Computed values

We ran r²SCAN on YCo12 in I4/mmm and found that its states at the Fermi level per eV per atom of its element (Y 4d) is 0.39 and its states at the Fermi level per eV per atom of its element (Co 3d) is 0.72.
We ran r²SCAN on CdZnO₂ in P4/mmm, tetragonal (+3.6% uniaxial deformation along [001]) and found that its lowest optical phonon at the zone centre (negative if imaginary) is -177.9 cm⁻¹.
We ran HSE on LaAgO2 in R-3m and found that its calculated least direct gap is 4.27 eV and its calculated band gap with spin-orbit coupling is 4.13 eV.
We ran r²SCAN+U on VCrInF₆ in P312, trigonal and found that its energy above hull is 43 meV/atom and its density is 3.74 g/cm³.
We ran AMSET without the carriers' screening of phonons (r²SCAN's bands fitted to HSE06's, with spin-orbit coupling) on AuBa₂P in Cmcm, orthorhombic and found that its mobility of holes at 600 K by AMSET is 52 cm²/(V s), its peak power factor with holes at 600 K by AMSET is 21.0 μW/(cm K²), its Seebeck coefficient with 10¹⁹ holes per cm³ at 600 K by AMSET is 342 μV/K, its peak figure of merit with holes at 600 K for an assumed lattice is 0.74, its mobility of holes at 600 K by AMSET along the second-best axis is 42 cm²/(V s) and its rate at which polar phonons scatter holes in the pure crystal at 600 K is 97.9 per ps.
When Ta4Si3 in I4/mcm is calculated with PET-MAD, harmonic, on a structure that the potential relaxed and DFT didn't, the lowest optical phonon at Γ (negative if imaginary) by a learned potential is 38 cm⁻¹, the highest phonon at Γ without the LO shift by a learned potential is 514 cm⁻¹, the lowest phonon among the waves that double the cell (negative if imaginary) by a learned potential is 19 cm⁻¹, the most imaginary phonon (negative, or 0 if there is none) by a learned potential is 0 cm⁻¹, the top of the phonon spectrum by a learned potential is 514 cm⁻¹ and the mean phonon frequency by a learned potential is 221 cm⁻¹.
When Ga₂IrHf₂ in P4/mnc, tetragonal is calculated with r²SCAN, the states at the Fermi level is 0.13 per eV per atom.
When Mg3AgSb3 in P3m1 is calculated with r²SCAN+rVV10, the density is 5.09 g/cm³, the energy above competing phases is 33 meV/atom, the cohesive energy is 2.75 eV/atom and the states at Fermi level is 0.09 per eV per atom.
We ran r²SCAN with HSE06 band edges on Ni₂Si on top of Si(110), with segregated P (remark: this method failed its lab check) and found that its electron barrier is 0.35 eV and its hole barrier is 0.77 eV.
When USc₂Tl₃Se₆ in C2/m, monoclinic is calculated with r²SCAN+rVV10, the sizes of spin moments (with spin-orbit coupling, U) is 2.37 μB.
When Pt₄Pd₃Fe in I4/mmm, tetragonal is calculated with r²SCAN, the electrons per atom (filled shells, Fe 3d) is 6.3, the band centre from the Fermi level (filled shells, Fe 3d) is -4.11 eV, the electrons per atom (filled shells, Pd 4d) is 9.2, the band centre from the Fermi level (filled shells, Pd 4d) is -2.95 eV, the electrons per atom (filled shells, Pt 5d) is 9.0 and the band centre from the Fermi level (filled shells, Pt 5d) is -3.29 eV.
We ran r²SCAN+rVV10 on the SiO₂(101̄0) (P3₂21)/BiVO₄(010) (C2/c) interface and found that its shortest distance across is 1.64 Å.
When Ca3Ga4Ge2 in C2/m is calculated with r²SCAN (remark: metallic, and in good metals electrons carry most of the heat), the bulk over shear modulus is 1.30, the longitudinal sound speed is 5.00 km/s, the transverse sound speed is 3.08 km/s, the mean sound speed is 3.40 km/s, the Debye temperature is 359 K and the minimum lattice thermal conductivity is 0.78 W/(m K).
When CrAl₃O₆ in Pc, monoclinic (calculated at 300 K) is calculated with r²SCAN+U, the lattice thermal conductivity within one 100 nm grain (a) is 14 W/(m K), the lattice thermal conductivity within one 100 nm grain (b) is 14 W/(m K) and the lattice thermal conductivity within one 100 nm grain (c) is 14 W/(m K).
We ran r²SCAN+rVV10 on the Al(100) (Fm3̄m)/ScF₃(100) (Pm3̄m) interface (remark: this method failed a lab check: work of separation) and found that its work of separation is 0.616 J/m².
We ran r²SCAN+U on SnCoLi₂O₄ in C2, monoclinic and found that its field gradient Vzz (Co) is -12.9 ×10²¹ V/m², its field gradient's asymmetry (Co) is 0.41, its quadrupole coupling size (Co) is 131 MHz, its highest NQR line (Co) is 27.6 MHz, its field gradient Vzz (Sn) is -13.2 ×10²¹ V/m² and its field gradient's asymmetry (Sn) is 0.00.
We ran r²SCAN on La2Pd4CuP3 in P-4m2 and found that its absorption of a small sphere in water (400 to 700 nm) is 16 μm²/μm³ and its absorption of a small sphere in water (700 to 1350 nm) is 7.9 μm²/μm³.
When PtNiSi₂ in P4mm, tetragonal is calculated with r²SCAN, the field gradient Vzz (Ni) is -0.94 ×10²¹ V/m², the field gradient's asymmetry (Ni) is 0.00, the quadrupole coupling size (Ni) is 3.67 MHz and the highest NQR line (Ni) is 1.83 MHz.
We ran r²SCAN+D3(BJ) on SnSr₂I₆ in C2/m, monoclinic and found that its hole mass (harmonic mean over directions) is 1.063 m_e.
We ran r²SCAN on Zn₂Pt₃Mg₂ in C2/m, monoclinic and found that its plasma frequency is 5.88 eV, its rms Fermi velocity is 8.51 ×10⁵ m/s, its resistivity times mean free path is 12.7 ×10⁻¹⁶ Ω m², its lowest plasma frequency is 5.80 eV, its highest plasma frequency is 6.03 eV and its resistivity times mean free path along best axis is 12.0 ×10⁻¹⁶ Ω m².
We ran r²SCAN on Ag₂GeSeS₂ in Cmc2₁, orthorhombic and found that its switching barrier upper bound is 130 meV/atom, its polar well depth upper bound is 130 meV/atom and its non-polar reference's energy above the crystal is 130 meV/atom.
We ran HSE06 with spin–orbit coupling on GaHgSbTe in R3m, rhombohedral and found that its undoped Seebeck coefficient (a, 300 K) is -60 μV/K, its undoped Seebeck coefficient (a, 600 K) is -64 μV/K, its undoped Seebeck coefficient (a, 900 K) is -72 μV/K, its undoped Seebeck coefficient (c, 300 K) is -63 μV/K, its undoped Seebeck coefficient (c, 600 K) is -67 μV/K and its undoped Seebeck coefficient (c, 900 K) is -54 μV/K.
When Zn₃HgSTe₃ in R3m, rhombohedral (+0.75% biaxial strain parallel to (0001)) is calculated with GGA-PBEsol, the energy relative to the unstrained cell is 0.756 meV/atom and the mean in-plane stress, positive in tension is 0.668 GPa.
When a vacancy of As next to a vacancy of B in cubic BAs in F-43m is calculated with HSE (remark: v_As–v_B can rearrange into a lower defect; v_As(+1) can rearrange into a lower defect), the binding energy (positive if they attract) (Fermi level at the valence band's top) is 1.88 eV.